r2SCAN run on HfScW4 (F-43m) (remark: metallic, and in good metals electrons carry most of the heat) finished: electronic thermal conductivity κe at room temperature estimated using the Wiedemann-Franz law = 40 W/m-K, Pugh's ductility index (B/G) = 2.53, longitudinal sound velocity vL = 4.71 km s⁻¹, shear sound velocity = 2.40 km s⁻¹, Debye-averaged speed of sound = 2.69 km s⁻¹, ΘD = 304 K, κL,min = 0.76 W/m-K
r2SCAN run on ZrNbGe2Sb2 (P4mm) (remark: metallic, and in good metals electrons carry most of the heat) finished: electronic thermal conductivity κe at room temperature estimated using the Wiedemann-Franz law = 24 W/m-K, Pugh's ductility index (B/G) = 1.38, longitudinal sound velocity vL = 5.41 km s⁻¹, shear sound velocity = 3.29 km s⁻¹, Debye-averaged speed of sound = 3.63 km s⁻¹, ΘD = 397 K, κL,min = 0.90 W/m-K